| Formula | Space group | Case | Method | Remark | Lowest stable charge state [e] |
|---|---|---|---|---|---|
| monoclinic HfO2 | P21/c | La on Hf's site next to La on Hf's site | DFT-HSE06 | shallow levels aren't counted | -2 |